DFT results

monoclinic Al2Br2I6Mn (space group C2/m) | r2SCAN+U+rVV10 | zz component of the Mn electric-field-gradient tensor in its principal axis system: 1.71 ×10²¹ V/m² | asymmetry parameter η of the Mn EFG tensor: 0.01 | Mn quadrupolar coupling magnitude: 13.7 MHz | position of the highest-frequency peak in the manganese NQR spectrum: 4.10 MHz | zz component of the Al electric-field-gradient tensor in its principal axis system: -1.37 ×10²¹ V/m² | asymmetry parameter η of the Al EFG tensor: 0.26
NbPd8Cu2 (space group C2/m) | r2SCAN | zz component of the Nb electric-field-gradient tensor in its principal axis system: -0.64 ×10²¹ V/m² | asymmetry parameter η of the Nb EFG tensor: 0.19 | Nb quadrupolar coupling magnitude: 4.94 MHz | position of the highest-frequency peak in the niobium NQR spectrum: 0.821 MHz | zz component of the Cu electric-field-gradient tensor in its principal axis system: -0.65 ×10²¹ V/m² | asymmetry parameter η of the Cu EFG tensor: 0.88